Simulation summary

1. Na3IrCl7 (Cm): r2SCAN+rVV10 shifted to the HSE06 gap calculated absorption onset relative to the band gap 0.12 eV, direct absorption edge (α = 10 μm⁻¹) 2.20 eV, α at 589 nm (direct transitions only) 0.013 per μm, limiting efficiency of a 0.5-micrometre-thick solar cell based on the direct absorption spectrum 20.4 %
2. Na3U3NpN8 (No. 166): r2SCAN shifted to the HSE06 gap calculated absorption onset relative to the band gap 0.35 eV, direct absorption edge (α = 10 μm⁻¹) 4.19 eV, α at 589 nm (direct transitions only) 0.00 per μm, limiting efficiency of a 0.5-micrometre-thick solar cell based on the direct absorption spectrum 9.4 %
3. Rb2U3TcO12 (No. 166): r2SCAN shifted to the HSE06 gap calculated absorption onset relative to the band gap 0.19 eV, direct absorption edge (α = 10 μm⁻¹) 3.48 eV, α at 589 nm (direct transitions only) 0.00 per μm, limiting efficiency of a 0.5-micrometre-thick solar cell based on the direct absorption spectrum 8.1 %
4. Ba2PoI2 (No. 164): r2SCAN shifted to the HSE06 gap with spin–orbit coupling calculated absorption onset relative to the band gap 0.40 eV, direct absorption edge (α = 10 μm⁻¹) 3.22 eV, α at 589 nm (direct transitions only) 0.00 per μm, limiting efficiency of a 0.5-micrometre-thick solar cell based on the direct absorption spectrum 4.5 %
5. Bi12MnO20 (C2): r2SCAN+U shifted to the HSE06 gap calculated absorption onset relative to the band gap 0.74 eV, direct absorption edge (α = 10 μm⁻¹) 4.59 eV, α at 589 nm (direct transitions only) 0.00 per μm, limiting efficiency of a 0.5-micrometre-thick solar cell based on the direct absorption spectrum 3.2 %
6. ordered ZnSnAs0.5P1.5 (No. 5): r2SCAN shifted to the HSE06 gap calculated absorption onset relative to the band gap 0.07 eV, direct absorption edge (α = 10 μm⁻¹) 2.40 eV, α at 589 nm (direct transitions only) 5.5 per μm, limiting efficiency of a 0.5-micrometre-thick solar cell based on the direct absorption spectrum 30.0 %
7. ZrTeSe4 (No. 12): r2SCAN+rVV10 shifted to the HSE06 gap calculated absorption onset relative to the band gap 0.28 eV, direct absorption edge (α = 10 μm⁻¹) 1.51 eV, α at 589 nm (direct transitions only) 55 per μm, limiting efficiency of a 0.5-micrometre-thick solar cell based on the direct absorption spectrum 25.8 %
8. Bi2AmO4I (No. 123): r2SCAN shifted to the HSE06 gap calculated absorption onset relative to the band gap 1.49 eV, direct absorption edge (α = 10 μm⁻¹) 3.94 eV, α at 589 nm (direct transitions only) 0.27 per μm, limiting efficiency of a 0.5-micrometre-thick solar cell based on the direct absorption spectrum 8.7 %